Calculated properties

crystal  symmetry  system  method  longest center-to-vertex distance in the H coordination polyhedron [Å]  relative volume change [%]
C₂₆H₁₈Se₂  P1̄  pressure: 4 GPa  HSE06+D3  1.082  -18.24
PH₂F₃  Cmcm  pressure: 0.5 GPa  HSE06+D3  1.380  -3.830